Computed values

According to r²SCAN, AgPdS2O8 (space group P-1, #2) has an incompressibility of 48 GPa.
At the r²SCAN level, Sc2TiGa9 (space group P4/mmm) shows a plasma frequency ωp of 5.73 eV, an rms electron group velocity at EF of 7.21 ×10⁵ m/s, a figure of merit ρ0λ of 12.1 ×10⁻¹⁶ Ω m², a smallest principal plasma frequency of 5.66 eV, a ħω_p (max) of 5.77 eV and an electrical resistivity times electron mean free path (ρ·λ) for transport along the best axis of 11.8 ×10⁻¹⁶ Ω m².
According to LAK, CoCr2 (space group Fd-3m, #227) (using the Cr2Ru cell parameters) has a N(E) within ~0.2 eV of EF of 1.308 states/eV per atom, a spin polarization around the Fermi energy of -36.70 % and a largest single-site spin moment (m_max) of 1.897 μ_B.
According to PET-MAD-S 1.6+D3(BJ) (machine-learned potential), TlFrCl3 (space group Fm-3m, #225) has a lowest Γ-point phonon frequency excluding acoustic modes (imaginary reported as negative) of -47.06 cm^-1.
At the r²SCAN level, SnNi2Mg3 (space group Fd-3m, #227) shows a ΔEf of -0.22 eV per atom.
According to HSEsol, Sc16Sr7TeSe32 (space group P-1, #2) has a crystal density of 4.47 g/cm^3 and a signed distance to the hull of all other phases (positive above) of 55 meV/atom.
At the r2SCAN+DMFT at 600 K with J = 0.9 eV and a fixed double counting, paramagnetic level, MnW2Ti (space group F-43m, #216) (j: 0.9, double counting: fixed, bands: r2scan, kelvin: 600) shows a paramagnetic DMFT band gap of 0.0 eV, a DMFT mass enhancement of 1.27 and a DMFT long-time local moment along one axis in the paramagnetic state, maximum over sites of 0.41 μ_B.
At the r²SCAN level, Cu2PdSrSi (space group Imm2, #44) shows an imaginary dielectric function ε2 (interband only) at 3 eV of 7.6 and an imaginary dielectric function ε2 (interband only) at 5 eV of 5.8.
At the HSE level, a Rh-for-Ge substitution (Rh_{Ge}) in glassy Ge33.33O66.67 (avg. over sites) (remark: this method missed its lab check; a learned potential made the glass; often inside a band) shows a vertical level position in the gap measured from EV, charge change -1 to -2 of 6.31 eV and an EC − Et, vertical transition -1 → -2 of -1.12 eV.
According to r²SCAN, Ga4IrRuSc2 (space group Amm2, #38) has a Ga 4s electron count per atom (filled states) of 1.1, an occupied Ga 4s band centre relative to EF of -6.97 eV, a Ga 4p electron count per atom (filled states) of 2.3 and an occupied Ga 4p band centre relative to EF of -3.33 eV.
According to r²SCAN, Pt5HfGe (space group P4/mmm, #123) has an elastic stiffness constant C11 of 320 GPa, an elastic stiffness constant C12 of 191 GPa, an elastic stiffness constant C13 of 168 GPa, an elastic stiffness constant C33 of 329 GPa, an elastic stiffness constant C44 of 85.8 GPa and an elastic stiffness constant C66 of 115 GPa.
At the r²SCAN level, Al2Mo5V (space group P-4m2, #115) shows a real part of the dielectric function at 633 nm of 5.5 and an imaginary relative permittivity (2nk) at 633 nm of 32.
According to HSE, the (0 0 1) BeLiAs surface (space group P4/nmm, #129) (Li-terminated, with As beneath, from the bulk band edges) has a surface EA of 1.81 eV.
At the PET-OMAD-S (machine-learned potential) level, a neutral missing Sb atom (v_{Sb}) in Al3In3As4Sb2 (space group C222, #21) (vs. pure elements, 24 atoms/cell) shows a formation energy E_f of 2.32 eV.
According to r²SCAN, MgOs2O6 (space group P42/mnm) has an average volume per atom of 10.8 A^3/atom.
At the r²SCAN level, D019 SnFe3 (remark: without LO-TO splitting) shows a highest optical phonon frequency at Γ of 266 cm^-1.
At the r2SCAN+rVV10 level, ScSb(100) [Fm-3m]/ZrW2(100) [Fd-3m] shows an ideal work of separation of 2.55 J/m2, a shortest nearest-neighbor distance across the interface of 2.64 Å and a ΔΦ (film relative to the substrate) of 0.12 eV.
At the r2SCAN+rVV10 level, CdAgNaCl4 (space group Imma, #74) shows an energy above the ground-state hull of 23 meV/atom, a cohesive energy of 2.95 eV per atom and a crystal density of 3.72 g/cm^3.
At the PBEsol+SOC level, Ta3SnS6 (space group P63/mcm, #193) shows an a-axis resistivity at 300 K of 38 uOhm cm and a resistivity ρc at T = 300 K of 840 uOhm cm.
According to r2SCAN+SOC, SrBa4Te5 (space group R-3m, #166) has an undoped a-axis Seebeck coefficient at 900 K of -347 μV K⁻¹.
According to r²SCAN, GeSi7O16 (space group P3121, #152) has a maximum phonon frequency of 1223 cm^-1, a highest Γ-point LO phonon wavenumber of 1223 cm^-1, a phonon band centre of 549 cm^-1, a Debye temperature from the mean phonon frequency of 1053 K, a largest frequency gap in the phonon band structure of 159 cm^-1 and a zero-point vibrational energy (ZPVE) of 102.1 meV/atom.
At the r2SCAN+U level, W2BaO6 (space group C2/m, #12) shows an average self-force constant of Ba of 77 N/m, an average self-force constant of W of 560 N/m and an average self-force constant of O of 228 N/m.
At the r²SCAN level, CoBe (space group Pm-3m) shows a plasma frequency ωp of 7.27 eV, an rms electron group velocity at EF of 4.53 ×10⁵ m/s, a figure of merit ρ0λ of 4.78 ×10⁻¹⁶ Ω m² and a current spin polarization of -18 %.
According to MACE-MPA-0 (machine-learned potential), TaLaSr2O6 (space group R-3, #148) has a G_Hill of 51.85 GPa, a Hill-averaged Young's modulus of 135.7 GPa, an elastic stiffness constant C11 of 211.4 GPa, an elastic stiffness constant C12 of 99.02 GPa, an elastic stiffness constant C13 of 67.05 GPa and an elastic stiffness constant C33 of 185.4 GPa.